Simulation summary

orthorhombic Cu<sub>2</sub>MnGeO<sub>4</sub> (Pmn2<sub>1</sub>) was studied in r2SCAN+U, where its magnetic moment equals 0.00 μB/formula unit. Within r2SCAN, orthorhombic Sc<sub>4</sub>SnS<sub>3</sub> (Pnnm) is found to have a magnetic moment of 0.00 μB/formula unit. rhombohedral Ir<sub>3</sub>Te<sub>6</sub>S<sub>2</sub> (R-3) was studied in r2SCAN (remark: the magnetic order is undecided), where its magnetic moment equals 0.93 μB/formula unit. tetragonal Ti<sub>3</sub>Si (P4<sub>2</sub>/n) was studied in r2SCAN, where its magnetic moment equals 0.00 μB/formula unit. Co3IrAl2Ga2 (Pmmm) was studied in optB86b-vdW, where its magnetic moment equals 0.19 μB/formula unit. tetragonal Sc<sub>2</sub>Au<sub>4</sub>ZnAl (P4/mmm) was studied in r2SCAN, where its magnetic moment equals 0.00 μB/formula unit. CuFeF6 (R-3) was studied in PBE, where its magnetic moment equals 3.00 μB/formula unit. Within r2SCAN, MgCrRh2 (P4/mmm) is found to have a magnetic moment of 0.00 μB/formula unit. Within r2SCAN, Cu3MnFeS4 (I-42m) is found to have a magnetic moment of 0.00 μB/formula unit. Within PBEsol, monoclinic Mn<sub>2</sub>Pt<sub>2</sub>Ni<sub>7</sub> (C2/m) (remark: another spin order may be lower) is found to have a magnetic moment of 10.98 μB/formula unit. MgTiCl3 (Cmcm) was studied in PBE (remark: another spin order may be lower), where its magnetic moment equals 2.95 μB/formula unit. Within HSE03, M'-type DyTaO<sub>4</sub> (remark: not the ground state) is found to have a magnetic moment of 5.00 μB/formula unit. orthorhombic Zr<sub>3</sub>HgO (Cmcm) was studied in r2SCAN, where its magnetic moment equals 0.00 μB/formula unit. orthorhombic SrPb<sub>2</sub>NpO<sub>8</sub> (Cmmm) was studied in r2SCAN, where its magnetic moment equals 0.00 μB/formula unit. tetragonal Ti<sub>3</sub>VFe<sub>4</sub> (P4/mmm) was studied in PBEsol, where its magnetic moment equals 0.57 μB/formula unit. CsTl2VCl6 (R-3) was studied in r2SCAN+U+rVV10, where its magnetic moment equals 2.0 μB/formula unit.